First-principles data

HSE run on Al2PSb in Ama2 finished: unit cell volume = 785.7 Å³, number of atoms in the cell = 32
vdW-DF-cx run on diamond-cubic Ge in Fd-3m finished: unit cell volume (8 atoms) = 183.3 Å³, volume per atom = 22.91 Å³
GGA-PBEsol run on Sc6Mn3AlGa2C3 in C2/m finished: unit cell volume = 443.1 Å³, number of atoms in the cell = 30
Stillinger-Weber (force field) run on Hg3Zn2S5 in Cm finished: unit cell volume = 457.2 Å³, number of formula units Z = 2
r²SCAN run on Fe8Co7Cu in Pm-3m finished: unit cell volume = 183.7 Å³, number of atoms in the cell = 16, volume per atom = 11.48 Å³
HSE run on Li2AgSb in Fm-3m finished: unit cell volume (16 atoms) = 281.1 Å³
MS2 run on Y4Po3Te in Pm-3m finished: unit cell volume = 242.8 Å³, number of atoms in the cell = 8, volume per atom = 30.35 Å³
GGA-PBEsol run on CdSnSTe in I-4m2 finished: unit cell volume (16 atoms) = 403.4 Å³, volume per atom = 25.21 Å³
r²SCAN run on KNa2ZnF6 in P21/c finished: unit cell volume = 277.4 Å³, number of atoms in the cell = 20
GGA-PBE run on NaLaHf2O6 in Fm-3m finished: unit cell volume = 553.9 Å³, number of formula units Z = 4
vdW-DF-cx run on TiNbGe in P3m1 finished: unit cell volume = 51.70 Å³, number of atoms in the cell = 3
GGA-PBEsol run on InAl5NAs5 in P3m1 finished: unit cell volume (Z = 1) = 258.8 Å³, volume per atom = 21.56 Å³
HSE12s run on SrCa3Ge4 in Cm finished: unit cell volume = 415.8 Å³, number of formula units Z = 2, volume per atom = 25.99 Å³
MEAM (force field) run on Ti in R-3m finished: unit cell volume (hexagonal axes, 9 atoms) = 158.6 Å³
PBEsol+U run on molybdic anhydride in Cc finished: unit cell volume (16 atoms) = 218.1 Å³
r²SCAN run on CaAu2Ga2 in I4/mmm finished: unit cell volume = 204.8 Å³, number of atoms in the cell = 10, volume per atom = 20.48 Å³
DFT-LDA run on GeSb2S4 in I-4m2 finished: unit cell volume (Z = 2) = 315.2 Å³, volume per atom = 22.51 Å³
GGA-PBEsol run on trimagnesium diantimonide in P-3m1 finished: unit cell volume (5 atoms) = 128.8 Å³
r2SCAN+rVV10 run on PbSn(BO3)2 in R-3 finished: unit cell volume (hexagonal axes, Z = 3) = 359.4 Å³
GGA-PBE run on hcp Sn in P63/mmc finished: unit cell volume = 55.41 Å³, number of atoms in the cell = 2, volume per atom = 27.70 Å³
HSE run on Pt2Au in Fd-3m finished: unit cell volume = 406.5 Å³, number of atoms in the cell = 24
PET-OMat-S (machine-learned potential) run on Ti4AlGeC2 in P-6m2 finished: unit cell volume = 109.8 Å³, number of formula units Z = 1, volume per atom = 13.72 Å³
RPBE run on gamma′-trinickel aluminide in Pm-3m finished: unit cell volume (4 atoms) = 46.58 Å³
GGA-PBEsol run on Ti2Ge3N in P63/mmc finished: unit cell volume = 175.8 Å³, number of formula units Z = 2
GGA-PBEsol run on Ti7C4Bi3 in Immm finished: unit cell volume (Z = 4) = 883.1 Å³
rev-vdW-DF2 run on Ba2HgTeF4 in P3m1 finished: unit cell volume (Z = 1) = 197.8 Å³
r²SCAN run on Sm3Ga5HfO14 in P1 finished: unit cell volume = 292.8 Å³, number of atoms in the cell = 23, volume per atom = 12.73 Å³
GGA-PBE run on U2SbN2 in I4/mmm finished: unit cell volume (10 atoms) = 184.7 Å³, volume per atom = 18.47 Å³
r²SCAN run on HfTi2NiPd3As4 in Pm finished: unit cell volume = 181.4 Å³, number of formula units Z = 1
DFT-LDA run on ordered Sn0.25Si0.75O2 in R3m finished: unit cell volume (hexagonal axes) = 692.7 Å³, number of atoms in the cell = 36, volume per atom = 19.24 Å³
PET-MAD-S 1.6 (machine-learned potential) run on MoPt9 in P-6m2 finished: unit cell volume = 154.9 Å³, number of formula units Z = 1, volume per atom = 15.49 Å³
EAM (force field) run on TaW3 in Cmmm finished: unit cell volume (Z = 2) = 130.3 Å³